Within r2SCAN+rVV10, SrZn₂As₂ (P3̄m1) is found to have a hydrogenic donor binding energy of 13.1 meV and an effective static dielectric constant seen by a point charge of 17.7.